Calculated properties

[r2SCAN shifted to the HSE06 gap] Pb3AlF9·H2O (P-1): direct optical absorption onset E_onset at 1 μm⁻¹ = 6.37 eV, calculated offset of the absorption onset above the band gap = 0.15 eV, direct optical absorption onset E_onset at 10 μm⁻¹ = 6.73 eV, coefficient of direct absorption for 589 nm light = 0.00 per μm, ideal PCE at 0.5 μm absorber thickness (direct transitions only) = 0.0 %
[r2SCAN+rVV10 shifted to the HSE06 gap] C6H12F6N2OSi (P21): direct optical absorption onset E_onset at 1 μm⁻¹ = 5.87 eV, calculated offset of the absorption onset above the band gap = 0.02 eV, direct optical absorption onset E_onset at 10 μm⁻¹ = 5.88 eV, coefficient of direct absorption for 589 nm light = 0.00 per μm, ideal PCE at 0.5 μm absorber thickness (direct transitions only) = 0.0 %
[r2SCAN shifted to the HSE06 gap] TlPaF6 (R-3m): direct optical absorption onset E_onset at 1 μm⁻¹ = 5.35 eV, calculated offset of the absorption onset above the band gap = 0.63 eV, direct optical absorption onset E_onset at 10 μm⁻¹ = 6.85 eV, coefficient of direct absorption for 589 nm light = 0.00 per μm, ideal PCE at 0.5 μm absorber thickness (direct transitions only) = 0.0 %
[r2SCAN shifted to the HSE06 gap with spin–orbit coupling] KPbScBr6 (P-31c): direct optical absorption onset E_onset at 1 μm⁻¹ = 4.12 eV, calculated offset of the absorption onset above the band gap = 0.00 eV, direct optical absorption onset E_onset at 10 μm⁻¹ = 4.12 eV, coefficient of direct absorption for 589 nm light = 0.00 per μm, ideal PCE at 0.5 μm absorber thickness (direct transitions only) = 0.0 %
[r2SCAN+U shifted to the HSE06 gap] CaMn(SeO4)2 (I-4m2): direct optical absorption onset E_onset at 1 μm⁻¹ = 5.65 eV, calculated offset of the absorption onset above the band gap = 0.70 eV, direct optical absorption onset E_onset at 10 μm⁻¹ = 6.18 eV, coefficient of direct absorption for 589 nm light = 0.00 per μm, ideal PCE at 0.5 μm absorber thickness (direct transitions only) = 0.0 %
[r2SCAN shifted to the HSE06 gap] CdP2O6 (Pbca): direct optical absorption onset E_onset at 1 μm⁻¹ = 6.62 eV, calculated offset of the absorption onset above the band gap = 0.55 eV, direct optical absorption onset E_onset at 10 μm⁻¹ = 7.63 eV, coefficient of direct absorption for 589 nm light = 0.00 per μm, ideal PCE at 0.5 μm absorber thickness (direct transitions only) = 0.0 %
[r2SCAN shifted to the HSE06 gap] LaEuZr2O7 (Imma): direct optical absorption onset E_onset at 1 μm⁻¹ = 3.15 eV, calculated offset of the absorption onset above the band gap = 0.16 eV, direct optical absorption onset E_onset at 10 μm⁻¹ = 4.05 eV, coefficient of direct absorption for 589 nm light = 0.00 per μm, ideal PCE at 0.5 μm absorber thickness (direct transitions only) = 3.0 %
[r2SCAN+rVV10 shifted to the HSE06 gap] C11H20Cl2GeN2 (Cc): direct optical absorption onset E_onset at 1 μm⁻¹ = 4.55 eV, calculated offset of the absorption onset above the band gap = 0.01 eV, direct optical absorption onset E_onset at 10 μm⁻¹ = 4.65 eV, coefficient of direct absorption for 589 nm light = 0.00 per μm, ideal PCE at 0.5 μm absorber thickness (direct transitions only) = 0.0 %
[r2SCAN+rVV10 shifted to the HSE06 gap] C9H19AlN2 (Pmmn): direct optical absorption onset E_onset at 1 μm⁻¹ = 3.28 eV, calculated offset of the absorption onset above the band gap = 0.03 eV, direct optical absorption onset E_onset at 10 μm⁻¹ = 3.32 eV, coefficient of direct absorption for 589 nm light = 0.00 per μm, ideal PCE at 0.5 μm absorber thickness (direct transitions only) = 2.4 %
[r2SCAN shifted to the HSE06 gap] KZnGaF6 (Imma): direct optical absorption onset E_onset at 1 μm⁻¹ = 7.73 eV, calculated offset of the absorption onset above the band gap = 1.40 eV, direct optical absorption onset E_onset at 10 μm⁻¹ = 8.56 eV, coefficient of direct absorption for 589 nm light = 0.00 per μm, ideal PCE at 0.5 μm absorber thickness (direct transitions only) = 0.0 %
[r2SCAN shifted to the HSE06 gap] K3AlO3 (C2/m): direct optical absorption onset E_onset at 1 μm⁻¹ = 5.19 eV, calculated offset of the absorption onset above the band gap = 0.59 eV, direct optical absorption onset E_onset at 10 μm⁻¹ = 5.82 eV, coefficient of direct absorption for 589 nm light = 0.00 per μm, ideal PCE at 0.5 μm absorber thickness (direct transitions only) = 0.0 %
[r2SCAN shifted to the HSE06 gap] CaMg2Se3 (Immm): direct optical absorption onset E_onset at 1 μm⁻¹ = 3.23 eV, calculated offset of the absorption onset above the band gap = 0.12 eV, direct optical absorption onset E_onset at 10 μm⁻¹ = 4.35 eV, coefficient of direct absorption for 589 nm light = 0.00 per μm, ideal PCE at 0.5 μm absorber thickness (direct transitions only) = 2.6 %